{"formula": "Sc6IrCu5", "sg": "Cmmm", "xc": "r²SCAN", "plasma frequency [eV]": 4.24, "rms Fermi velocity [×10⁵ m/s]": 4.13, "resistivity times mean free path [×10⁻¹⁶ Ω m²]": 12.1, "lowest plasma frequency [eV]": 3.80, "highest plasma frequency [eV]": 4.77, "resistivity times mean free path along best axis [×10⁻¹⁶ Ω m²]": 10.1}
{"formula": "Y4AsTe3", "sg": "I4/mmm", "case": "(100) surface, 12.0 Å film", "xc": "GGA-PBEsol", "surface energy [J/m2]": 0.46}
{"formula": "ordered Hf0.875Zr0.125O2", "sg": "P-1", "case": "calculated at 300 K", "xc": "r²SCAN", "median free path (heat carriers) [nm]": 54, "median speed (heat carriers) [km/s]": 3.1, "median lifetime (heat carriers) [ps]": 16}
{"formula": "Mg6SnO8", "sg": "Fm-3m", "case": "Vac_Mg center", "xc": "HSE", "remark": "The perfect crystal gains by a distortion that a defect or a carrier set off in another calculation, so it is probably unstable at 0 K, and these numbers are for the undistorted form", "transition level below conduction band (+2/+1) [eV]": 5.38, "transition level above valence band (+1/-1) [eV]": 0.81, "transition level below conduction band (+1/-1) [eV]": 4.76, "transition level above valence band (-1/-2) [eV]": 1.19, "transition level below conduction band (-1/-2) [eV]": 4.38}
{"formula": "Mn2V2O7", "sg": "P2_1/c", "xc": "r²SCAN+U", "quadrupole coupling size (V) [MHz]": 6.61, "highest NQR line (V) [MHz]": 1.36}
{"formula": "Ca3Ni2Cu2As4", "sg": "P-3m1", "xc": "r²SCAN", "mean Bader charge (Ca) [e]": 1.42, "mean Bader charge (Ni) [e]": 0.06, "mean Bader charge (Cu) [e]": -0.18, "mean Bader charge (As) [e]": -1.01}
{"formula": "LuSnSbO6", "sg": "P312", "xc": "r²SCAN+D3(BJ)", "mean electron effective mass [m_e]": 0.34}
{"formula": "Ta7Mo", "sg": "Cmmm", "case": "-2.4% (010) biaxial strain", "xc": "r²SCAN", "density of states within about 0.2 eV of the Fermi level [states/eV per atom]": 1.135, "energy relative to the unstrained cell [meV/atom]": 18.85, "mean in-plane stress, positive in tension [GPa]": -7.297}
{"formula": "Zr2Ti2CN3", "sg": "R3m", "case": "+2.4% uniaxial strain along [0001]", "xc": "WC", "density of states within about 0.2 eV of the Fermi level [states/eV per atom]": 0.350}
{"formula": "Na2HfTeO6", "sg": "R-3", "xc": "HSE", "calculated least direct gap [eV]": 5.08, "density [g/cm³]": 6.27, "energy above competing phases [meV/atom]": -21}
{"formula": "RbNaTcF6", "sg": "P-31c", "xc": "r²SCAN shifted to the HSE06 gap", "onset of direct absorption at 1 per μm [eV]": 6.01, "calculated onset above band gap [eV]": 1.49, "onset of direct absorption at 10 per μm [eV]": 7.76, "direct absorption at 589 nm [per μm]": 0.00, "efficiency of an ideal solar cell 0.5 μm thick by direct absorption [%]": 0.0}
{"formula": "Sc2GeS4", "sg": "Pnma", "xc": "r²SCAN with spin–orbit coupling", "undoped Seebeck coefficient with scattering by density of states (900 K) [μV/K]": 408}
{"formula": "BeZn2CdSeTe3", "sg": "Pm", "case": "8 GPa", "xc": "r²SCAN", "lowest optical phonon at the zone centre (negative if imaginary) [cm⁻¹]": 23.02, "mean electronic relative permittivity": 7.301, "long-wavelength refractive index (mean over directions)": 2.702}
{"formula": "Sr2ZrPd3Sb4", "sg": "P-4m2", "xc": "r²SCAN", "volume [Å³/atom]": 24.6}
{"formula": "K2Pt(CO3)2", "sg": "C2/m", "xc": "r²SCAN with spin–orbit coupling", "valence spin splitting [meV]": 0.00, "valence spin splitting coefficient α [eV Å]": 0.00, "conduction spin splitting [meV]": 0.00, "conduction spin splitting coefficient α [eV Å]": 0.00}
{"formula": "MgTi2S4", "sg": "C2/m", "xc": "r²SCAN with spin–orbit coupling", "orbital moments (spins along b, Ti) [μB]": -0.014}
{"formula": "BSe", "sg": "R-3m", "xc": "HSE03", "calculated smallest direct gap [eV]": 3.805, "hole mass (harmonic mean over directions) [m_e]": 0.596}
{"formula": "Rb2ReClF5", "sg": "I4mm", "xc": "r²SCAN shifted to the HSE06 gap", "onset of direct absorption at 1 per μm [eV]": 4.03, "calculated onset above band gap [eV]": 0.15, "onset of direct absorption at 10 per μm [eV]": 6.58, "direct absorption at 589 nm [per μm]": 0.00, "efficiency of an ideal solar cell 0.5 μm thick by direct absorption [%]": 0.0}
{"formula": "MgS", "sg": "Pmmn", "xc": "HSE", "calculated least direct gap [eV]": 4.44, "calculated band gap with spin-orbit coupling [eV]": 4.43}
{"formula": "LaCuO3", "sg": "Pm-3m", "case": "16 GPa", "xc": "HSE12s", "calculated band gap [eV]": 0.00}
{"formula": "I4/mmm Ca4P2O(001) on Fd-3m Si(100), fit 3", "xc": "r²SCAN+rVV10 with HSE06 band edges", "valence offset (film less substrate) [eV]": -0.622, "conduction offset (film less substrate) [eV]": 0.298}
{"formula": "CsAuBr2", "sg": "P4/nmm", "xc": "optB88-vdW", "formation energy [eV/atom]": -1.12}
{"formula": "IrBiP", "sg": "P2_1/c", "case": "(0 0 1) surface plane, 8.8 Å thick film", "xc": "GGA-PBEsol", "surface energy [J/m2]": 1.23}
{"formula": "NaInI4", "sg": "I-4", "xc": "r²SCAN", "mean electron effective mass [m_e]": 0.90}